formula & symmetry & theory & result & expt. \\
\hline
Pd4Pt4Ag & I4/mmm, no. 139 & DFT-r2SCAN & unscreened plasma energy of free electrons 5.67 eV; plasmonic quality −ε1/ε2 at 633 nm 1.0; sunlight absorbed by an opaque piece 22 %; daylight through a 10 nm film 21 %; width of hyperbolic range 0.00 eV; mean interband ε2 from 800 to 2500 nm 61 & - \\
Y4Pt2Zn & R-3m & DFT-r2SCAN & unscreened plasma energy of free electrons 3.46 eV; least unscreened plasma energy over polarisations 3.39 eV; lowest plasmon 12.19 eV; plasmonic quality −ε1/ε2 at 633 nm 0.63; sunlight absorbed by an opaque piece 42 %; daylight through a 10 nm film 50 % & - \\
MgTaB4 & P6/mmm, no. 191 & DFT-r2SCAN & unscreened plasma energy of free electrons 5.70 eV; least unscreened plasma energy over polarisations 5.08 eV; lowest plasmon 6.03 eV; interband onset 0.58 eV; sunlight absorbed by an opaque piece 48 %; daylight through a 10 nm film 29 % & - \\
Nb & Fddd, no. 70 & DFT-r2SCAN & unscreened plasma energy of free electrons 7.75 eV; least unscreened plasma energy over polarisations 7.10 eV; lowest plasmon 12.31 eV; plasmonic quality −ε1/ε2 at 633 nm 0.09; sunlight absorbed by an opaque piece 32 %; daylight through a 10 nm film 14 % & Nb (Im-3m): plasma energy 7.21 eV (from infrared Drude fit, optical) \\
Ca2NiSn6 & Amm2, no. 38 & DFT-r2SCAN & unscreened plasma energy of free electrons 4.59 eV; least unscreened plasma energy over polarisations 2.24 eV; lowest plasmon 13.40 eV; plasmonic quality −ε1/ε2 at 633 nm 0.11; sunlight absorbed by an opaque piece 38 %; daylight through a 10 nm film 24 % & - \\
Ni2PdSb & Pmmn & DFT-r2SCAN & unscreened plasma energy of free electrons 5.40 eV; least unscreened plasma energy over polarisations 4.97 eV; lowest plasmon 15.32 eV; plasmonic quality −ε1/ε2 at 633 nm 0.09; sunlight absorbed by an opaque piece 41 %; daylight through a 10 nm film 31 % & - \\
ScRuPtAl & F-43m, no. 216 & DFT-r2SCAN & unscreened plasma energy of free electrons 2.20 eV; lowest plasmon 16.08 eV; plasmonic quality −ε1/ε2 at 633 nm 0.18; sunlight absorbed by an opaque piece 46 %; daylight through a 10 nm film 35 %; mean interband ε2 from 800 to 2500 nm 44 & - \\
Hf2TiNbC4 & P2/m, no. 10 & DFT-r2SCAN & unscreened plasma energy of free electrons 5.24 eV; lowest plasmon 22.17 eV; sunlight absorbed by an opaque piece 53 %; daylight through a 10 nm film 31 %; width of hyperbolic range 0.00 eV; mean interband ε2 from 800 to 2500 nm 7.1 & - \\